Formula	Symmetry	System	Theory	Result
Na4CaSb2	R-3m	element: Ca	r2SCAN+rVV10, harmonic	lowest zone-center optical phonon frequency from r2SCAN (imaginary modes shown as negative) 65 cm-1; r2SCAN maximum zone-center phonon frequency without the nonanalytic correction 224 cm-1; lowest wavenumber of the cell-doubling phonons calculated with r2SCAN (negative if imaginary) -23 cm-1; r²SCAN minimum phonon frequency (negative if imaginary, otherwise set to 0) -23 cm-1; highest lattice vibrational frequency from the r2SCAN meta-GGA 240 cm-1
CuScS2	P3m1	-	r2SCAN, harmonic	lowest zone-center optical phonon frequency from r2SCAN (imaginary modes shown as negative) 100 cm-1; r2SCAN maximum zone-center phonon frequency without the nonanalytic correction 371 cm-1; lowest wavenumber of the cell-doubling phonons calculated with r2SCAN (negative if imaginary) 49 cm-1; r²SCAN minimum phonon frequency (negative if imaginary, otherwise set to 0) 0 cm-1; highest lattice vibrational frequency from the r2SCAN meta-GGA 400 cm-1; mean vibrational frequency from the r²SCAN functional 210 cm-1
TaSeS	P3m1	-	r2SCAN+rVV10, harmonic	lowest zone-center optical phonon frequency from r2SCAN (imaginary modes shown as negative) 154 cm-1; r2SCAN maximum zone-center phonon frequency without the nonanalytic correction 359 cm-1; lowest wavenumber of the cell-doubling phonons calculated with r2SCAN (negative if imaginary) 24 cm-1; most negative phonon frequency with r2SCAN+rVV10 (imaginary shown as negative, 0 if no mode is imaginary) -66 cm-1; highest lattice vibrational frequency from the r2SCAN meta-GGA 367 cm-1
K<sub>2</sub>Na<sub>2</sub>CdP<sub>2</sub>	R-3m, rhombohedral	element: K	r2SCAN+rVV10, harmonic	lowest zone-center optical phonon frequency from r2SCAN (imaginary modes shown as negative) 53 cm-1; r2SCAN maximum zone-center phonon frequency without the nonanalytic correction 350 cm-1; lowest wavenumber of the cell-doubling phonons calculated with r2SCAN (negative if imaginary) 4 cm-1; r²SCAN minimum phonon frequency (negative if imaginary, otherwise set to 0) -15 cm-1; highest lattice vibrational frequency from the r2SCAN meta-GGA 388 cm-1
KI2O5F	Pc	-	r2SCAN+rVV10, harmonic	lowest zone-center optical phonon frequency from r2SCAN (imaginary modes shown as negative) 44 cm-1; r2SCAN maximum zone-center phonon frequency without the nonanalytic correction 858 cm-1; lowest wavenumber of the cell-doubling phonons calculated with r2SCAN (negative if imaginary) 22 cm-1; r²SCAN minimum phonon frequency (negative if imaginary, otherwise set to 0) 0 cm-1; highest lattice vibrational frequency from the r2SCAN meta-GGA 876 cm-1; mean vibrational frequency from the r²SCAN functional 301 cm-1
caesium uranate (Cs<sub>2</sub>UO<sub>4</sub>)	I4/mmm, tetragonal	-	r2SCAN, harmonic	lowest zone-center optical phonon frequency from r2SCAN (imaginary modes shown as negative) 67 cm-1; r2SCAN maximum zone-center phonon frequency without the nonanalytic correction 667 cm-1; lowest wavenumber of the cell-doubling phonons calculated with r2SCAN (negative if imaginary) 20 cm-1; r²SCAN minimum phonon frequency (negative if imaginary, otherwise set to 0) 0 cm-1; highest lattice vibrational frequency from the r2SCAN meta-GGA 757 cm-1; mean vibrational frequency from the r²SCAN functional 234 cm-1
LiMgIn2	I4/mmm	-	r2SCAN, harmonic	lowest zone-center optical phonon frequency from r2SCAN (imaginary modes shown as negative) 86 cm-1; r2SCAN maximum zone-center phonon frequency without the nonanalytic correction 276 cm-1; lowest wavenumber of the cell-doubling phonons calculated with r2SCAN (negative if imaginary) 58 cm-1; r²SCAN minimum phonon frequency (negative if imaginary, otherwise set to 0) 0 cm-1; highest lattice vibrational frequency from the r2SCAN meta-GGA 282 cm-1; mean vibrational frequency from the r²SCAN functional 150 cm-1
CoNiBe<sub>2</sub>	Fm-3m, cubic	-	r2SCAN, harmonic	lowest zone-center optical phonon frequency from r2SCAN (imaginary modes shown as negative) 299 cm-1; r2SCAN maximum zone-center phonon frequency without the nonanalytic correction 531 cm-1; lowest wavenumber of the cell-doubling phonons calculated with r2SCAN (negative if imaginary) 186 cm-1; r²SCAN minimum phonon frequency (negative if imaginary, otherwise set to 0) 0 cm-1; highest lattice vibrational frequency from the r2SCAN meta-GGA 543 cm-1; mean vibrational frequency from the r²SCAN functional 371 cm-1
HfGeBr<sub>6</sub>	R-3, rhombohedral	-	r2SCAN+rVV10, harmonic	lowest zone-center optical phonon frequency from r2SCAN (imaginary modes shown as negative) -16 cm-1; r2SCAN maximum zone-center phonon frequency without the nonanalytic correction 208 cm-1; lowest wavenumber of the cell-doubling phonons calculated with r2SCAN (negative if imaginary) -21 cm-1; r²SCAN minimum phonon frequency (negative if imaginary, otherwise set to 0) -21 cm-1; highest lattice vibrational frequency from the r2SCAN meta-GGA 222 cm-1
NiRuSb<sub>2</sub>	P2<sub>1</sub>/m, monoclinic	element: Sb	r2SCAN+rVV10, harmonic	lowest zone-center optical phonon frequency from r2SCAN (imaginary modes shown as negative) 75 cm-1; r2SCAN maximum zone-center phonon frequency without the nonanalytic correction 247 cm-1; lowest wavenumber of the cell-doubling phonons calculated with r2SCAN (negative if imaginary) 52 cm-1; r²SCAN minimum phonon frequency (negative if imaginary, otherwise set to 0) 0 cm-1; highest lattice vibrational frequency from the r2SCAN meta-GGA 248 cm-1; mean vibrational frequency from the r²SCAN functional 155 cm-1
AgYSe<sub>2</sub>	P-3m1, trigonal	element: Ag	r2SCAN+rVV10, harmonic	lowest zone-center optical phonon frequency from r2SCAN (imaginary modes shown as negative) 47 cm-1; r2SCAN maximum zone-center phonon frequency without the nonanalytic correction 208 cm-1; lowest wavenumber of the cell-doubling phonons calculated with r2SCAN (negative if imaginary) 28 cm-1; r²SCAN minimum phonon frequency (negative if imaginary, otherwise set to 0) 0 cm-1; highest lattice vibrational frequency from the r2SCAN meta-GGA 243 cm-1; mean vibrational frequency from the r²SCAN functional 119 cm-1